DFT results

Q: What does DFT-r2SCAN give for Mg1 S4 Ti2 in No. 12?
A: The normalized volume derivative of the magnetic moment, (V/M)(dM/dV) is 0.32 and the B is 72.8 GPa.

Task: estimate the r2SCAN+rVV10 result for C₁₄H₁₄B₂N₂O₁₂Pt in No. 2.
Answer: N-site Vzz 1.67 ×10²¹ V/m², EFG asymmetry parameter η at the N site 0.47, magnitude of the N quadrupole coupling constant 0.825 MHz, highest pure quadrupole resonance frequency of nitrogen 0.717 MHz, B-site Vzz 2.96 ×10²¹ V/m² and EFG asymmetry parameter η at the B site 0.29

Q: What does r2SCAN+rVV10 give for Au1 O2 P1 in No. 6 (remark: doubtful: it includes the strain energy of another functional's geometry)?
A: The formation enthalpy is -1.26 eV atom⁻¹.

Task: estimate the DFT-r2SCAN result for GdNi12B6 in R-3m.
Answer: normalized volume derivative of the magnetic moment, (V/M)(dM/dV) -0.01 and B 212 GPa

Q: What does DFT-r2SCAN give for Ir2 Sn3 Ti3 in No. 189?
A: The volume is 17.8 Å³ per atom.

Task: estimate the DFT-r2SCAN result for Au3 Co2 Zr3 in No. 189.
Answer: Zr 4d projected DOS at the Fermi level (states/eV per Zr atom) 0.80, Co 3d projected DOS at the Fermi level (states/eV per Co atom) 0.35 and Au 5d projected DOS at the Fermi level (states/eV per Au atom) 0.14

Q: What does DFT-r2SCAN give for In1 Pd3 Ti2 in No. 164?
A: The rigidity modulus is 33.9 GPa, the elastic modulus is 94.6 GPa, the Poisson's ratio ν is 0.40, the volumetric mass density is 9.00 g/cm3, the B is 151 GPa and the universal anisotropy index A^U is 2.2.

Q: What does DFT-HSE06 give for ordered Sr₀.₅Ca₃.₅Mn₃TiO₁₁ in No. 1?
A: The calculated Eg (one spin channel) is 2.80 eV.

Task: estimate the r2SCAN+rVV10 result for Se2 Sn1 in No. 122.
Answer: mean onsite force constant of the tin atoms 196 N/m and mean onsite force constant of the selenium atoms 110 N/m

Q: What does DFT-r2SCAN give for the (010) surface of Ti5Si4 in Pnma (ending in Si over Ti)?
A: The surface energy γ is 1.91 J/m2.

Task: estimate the an estimate of Ce³⁺'s light (r2SCAN+U ΔSCF and a learned potential's force constants) result for B2 Ca1 Ga2 O7 in No. 63.
Answer: estimated Stokes shift for trivalent cerium 0.11 eV and predicted full width at half maximum of each of the two Ce³⁺ emission sub-bands at room temperature 139 meV

Task: estimate the DFT-HSE06 result for spinel ZnFe₂O₄ in No. 227.
Answer: ion-clamped dielectric constant 4.76, real part of the refractive index 2.18, refractive index anisotropy (Δn) 0.000, below-bandgap Fresnel reflectance 0.138 and electronic polarisability 10.0 Å³ per formula unit
Measurements on it find a refractive index of 2.36 (franklinite, at 671 nm, approximate, Li light, natural mineral).

Q: What does Boltzmann equation in PET-OMat, on a structure that the potential relaxed and DFT didn't give for Mg1 Ni1 O2 in No. 166 (temperature: 300)?
A: The average phonon broadening relative to mode frequency at room temperature from the BTE with a machine-learning force field is 1.31 %, the MLIP-BTE fraction of phonon thermal conductivity arising from intermode tunneling at room temperature is 1.49 %, the relative weight of the four-phonon channel in the scattering of phonons that carry heat, from MLIP-based Boltzmann transport at room temperature is 6.9 % and the phonon mean free path at 50% cumulative lattice thermal conductivity at room temperature (BTE, machine-learning potential) is 37.7 nm.

Q: What does DFT-r2SCAN give for BaRh3 in R-3m?
A: The spectral extent of optical hyperbolicity is 0.00 eV and the mean imaginary dielectric constant ε₂ due to interband transitions at wavelengths of 800 to 2500 nm is 55.

Q: What does DFT-PBEsol give for F6 Mg2 Pb1 in No. 162?
A: The frequency of the lowest Γ-point optical mode (negative values denote imaginary frequencies) is 83.93 cm^-1, the average high-frequency dielectric constant is 2.432, the directionally averaged long-wavelength refractive index is 1.559 and the birefringence Δn (ne − no) is 0.017.

Q: What does r2SCAN+rVV10 give for C₁₃H₁₂N₂O₃ in No. 2?
A: The effective electron mass at 12° to the a direction is 1.7 m_0 and the electron effective mass me* (13° off the b-axis) is 3.7 m_0.

Q: What does G0W0 from r2SCAN, before the exciton give for Cd1 Cs1 Se3 Y1 in No. 63?
A: The calculated Eg (G0W0, no excitonic correction) is 3.73 eV.

Q: What does r2SCAN+rVV10 give for Am1 Br6 Fr2 Li1 in No. 225?
A: The saturation magnetization is 0.20 T.

Task: estimate the DFT-r2SCAN result for NdCrOS2 in C2/m.
Answer: B0 116 GPa

Task: estimate the DFT-r2SCAN result for Cu1 Sc1 Se3 Sr1 in No. 62.
Answer: me* along b 0.39 m_0, me* along a 1.2 m_0 and c-axis electron effective mass 4.3 m_0

Q: What does DFT-r2SCAN give for Al2 Ba1 Ga1 Pt1 in No. 107?
A: The ρλ product along the least favorable axis is 20.8 ×10⁻¹⁶ Ω m².

Task: estimate the DFT-r2SCAN result for Pt2ZrGe in Cmcm.
Answer: Zr-site Vzz -2.61 ×10²¹ V/m², EFG asymmetry parameter η at the Zr site 0.86, magnitude of the Zr quadrupole coupling constant 11.1 MHz, highest pure quadrupole resonance frequency of zirconium 3.01 MHz and Ge-site Vzz -1.10 ×10²¹ V/m²

Q: What does DFT-r2SCAN give for BaCaOsO6 in P312?
A: The energy separation ΔE to the next valence band is 0.08 eV.

Q: What does DD-RSH-CAM give for a Tm substitutional on Te in Mg1 Mo1 O6 Te1 in No. 18 (remark: 4f levels left out)?
A: The (+/0) donor level above the valence band is 2.02 eV, the (+/0) donor level below the conduction band is 3.22 eV, the (0/-) acceptor level above the valence band is 2.16 eV and the (0/-) acceptor level below the conduction band is 3.09 eV.

Q: What does r2SCAN+rVV10 give for Fr4 O4 Os1 in No. 87?
A: The electron density-of-states effective mass is 10 m_0, the electron effective density of states (Nc) at room temperature is 8e+20 cm^-3, the energy difference from the first conduction band to the next with the same spin is 0.54 eV, the mh is 19 m_0, the density of states effective mass of holes is 14 m_0 and the effective density of states in the valence band at room temperature is 1.3e+21 cm^-3.

Q: What does r2SCAN+rVV10 with HSE06 band edges give for the InP(110)/Sr₂PdO₃(001) interface?
A: The band offset VBM(film) − VBM(substrate) is 0.693 eV and the band offset CBM(film) − CBM(substrate) is 0.0447 eV.

Q: What does r2SCAN+rVV10 give for HfMo₂(110) on top of orthorhombic BiVO₄(010) (remark: this method failed a lab check: work of separation)?
A: The work of separation is 2.90 J/m2.

Q: What does DFT-r2SCAN give for Au6 Ca2 Sn1 in No. 164?
A: The ρλ product along the least favorable axis is 25.7 ×10⁻¹⁶ Ω m².

Q: What does DFT-r2SCAN give for K3 Lu1 O6 Sb2 in No. 164?
A: The average electron effective mass is 0.74 m_0.

Task: estimate the DFT-r2SCAN result for La8Ge5Se in I-4.
Answer: B 53.8 GPa

Task: estimate the DFT-r2SCAN result for Au4 Fe1 in No. 139.
Answer: B0 152 GPa

Task: estimate the r2SCAN+SOC result for Bi1 O1 Se1 in No. 139.
Answer: r2SCAN band gap with spin-orbit coupling 0.51 eV